Calculated properties

- cubic Laves phase Ir2Th: r²SCAN 11 component of the elastic stiffness tensor in Voigt notation 293 GPa, 12 component of the elastic stiffness tensor in Voigt notation 179 GPa, 44 component of the elastic stiffness tensor in Voigt notation 99.2 GPa